DFT results

According to Boltzmann equation in r²SCAN, Cs4B6Bi5Sb6 in R3, no. 146 has an average frequency-normalised phonon broadening at 300 K at the r2SCAN level of 3.6 %.